## Pd8GaSi2 in C2/m
DFT-r2SCAN results
energy above hull: 34 meV/atom
cohesive energy: 4.67 eV/atom
states at Fermi level: 0.37 per eV per atom
unenhanced Sommerfeld coefficient: 9.6 mJ/(mol K²)
density: 10.09 g/cm³

## Co25Al4 in I-43m
DFT-r2SCAN results
energy above hull: 79 meV/atom
cohesive energy: 4.64 eV/atom
states at Fermi level: 0.94 per eV per atom
unenhanced Sommerfeld coefficient: 64.1 mJ/(mol K²)
density: 8.10 g/cm³